formula	space group	case	functional	average isomer shift relative to Ir metal [mm/s]
Ca$_2$Ir$_3$In$_5$	Cmc2$_1$, orthorhombic	193Ir Mössbauer spectrum	r²SCAN	0.38
La2Ir3Ga5	Ibam	193Ir Mössbauer spectrum	r²SCAN	0.10
V$_4$CoIr$_5$	P4/mmm, tetragonal	193Ir Mössbauer spectrum	r²SCAN	1.19
HfIr$_3$Ga$_2$	P4/mmm, tetragonal	193Ir Mössbauer spectrum	r²SCAN	-0.33
CrCoIr6	P-6m2	193Ir Mössbauer spectrum	r²SCAN	0.44
La$_2$FeIr$_3$As$_4$	P-4m2, tetragonal	193Ir Mössbauer spectrum	r²SCAN	-0.19